DFT results

compound & space group & theory & r2SCAN+SOC band gap [eV] \\
\hline
Y2GeI2 & R-3m & r2SCAN with spin-orbit coupling & 0.31 \\